Simulation summary

Crystal, Symmetry, Functional, Direct optical absorption onset E_onset at 1 μm⁻¹ [eV], Calculated excess of the optical onset over the energy gap [eV], Direct optical absorption onset E_onset at 10 μm⁻¹ [eV], Absorption coefficient at 589 nm from direct transitions [per μm], Maximum theoretical PV efficiency for a 0.5-micrometer-thick absorber (direct absorption only) [%]
Ca2Fe(PO4)2·4H2O, P-1, r²SCAN+U shifted to the HSE06 gap, 6.18, 1.73, 7.84, 0.00, 0.0
monoclinic Si(SeO3)2, P21/c, r²SCAN shifted to the HSE06 gap, 6.27, 0.04, 6.39, 0.00, 0.0
hexagonal Ce3CuGeS7, P63, r²SCAN shifted to the HSE06 gap, 2.88, 0.24, 4.12, 0.00, 4.5
orthorhombic Li2HgPdF8, Cmmm, r²SCAN shifted to the HSE06 gap, 3.69, 0.48, 5.06, 0.00, 0.9
monoclinic Lu2TiO5, C2/c, r²SCAN shifted to the HSE06 gap, 4.89, 0.22, 5.03, 0.00, 0.0
YSiBO5, P31, r²SCAN shifted to the HSE06 gap, 7.65, 0.45, 7.99, 0.00, 0.0
rhombohedral FrPaF6, R-3, r²SCAN shifted to the HSE06 gap+SOC, 6.97, 0.72, 7.74, 0.00, 0.0
BaMg2V2O8, I41/acd, r²SCAN shifted to the HSE06 gap, 5.27, 0.05, 5.31, 0.00, 0.0
monoclinic C13H22O2, P21, r²SCAN+rVV10 shifted to the HSE06 gap, 6.06, 0.00, 6.40, 0.00, 0.0
monoclinic RbV3O8, P21/m, r²SCAN shifted to the HSE06 gap, 3.61, 0.15, 3.66, 0.00, 0.8
monoclinic NaYSn2Cl8, P2/m, r²SCAN+rVV10 shifted to the HSE06 gap, 4.02, 0.07, 4.23, 0.00, 0.0
monoclinic Nb3Sb(PO4)6, Pc, r²SCAN shifted to the HSE06 gap, 2.96, 0.05, 3.44, 0.00, 4.7
monoclinic C8H12ClNO2, Cc, r²SCAN+rVV10 shifted to the HSE06 gap, 4.17, 0.05, 4.54, 0.00, 0.0
triclinic C15H16N2O3, P-1, r²SCAN+rVV10 shifted to the HSE06 gap, 4.44, 0.28, 4.57, 0.00, 0.0
monoclinic Sr2ZnMoO6, P21/c, r²SCAN shifted to the HSE06 gap, 3.87, 0.22, 3.98, 0.00, 0.1
monoclinic Cu2Ti3O8, C2/m, r²SCAN shifted to the HSE06 gap, 3.74, 0.14, 4.17, 0.00, 0.4